- Na2LiZr3Rh3Sn3 (space group Imm2): SG4 cell volume V 415.0 Å³, number of atoms in the cell 24
- Li$_{5}$La (space group F$\bar{4}$3m, no. 216): r2SCAN+SOC cell volume V (24 atoms) 567.2 Å³
- PrCeF$_{6}$ (space group P321, no. 150): r²SCAN cell volume V (Z = 3) 318.0 Å³
- HfGa$_{24}$Si$_{5}$O$_{48}$ (space group P2/m, no. 10): r2SCANh cell volume V 824.5 Å³, number of atoms in the cell 78